Compound & Symmetry & Method & Entropy of lattice vibrations at 50 K [J/(mol K)] & Entropy of lattice vibrations at 100 K [J/(mol K)] & Entropy of lattice vibrations at 200 K [J/(mol K)] & Entropy of lattice vibrations at 298 K [J/(mol K)] & Entropy of lattice vibrations at 600 K [J/(mol K)] & Entropy of lattice vibrations at 1000 K [J/(mol K)] \\
\hline
K4P2O6·4H2O & #9 & r²SCAN & 48 & 146 & 317 & 446 & 730 & 977 \\
CsCoF3 & #12 & r2SCAN+U & 19.0 & 53.0 & 112.5 & 155.0 & 237.5 & 300.5 \\
Ba4Mn2O7 & #64 & r2SCAN+U & 29 & 99 & 233 & 335 & 543 & 705 \\
CsXeF7 & #198 & r²SCAN & 57.6 & 120.6 & 217.8 & 290.7 & 434.7 & 547.2 \\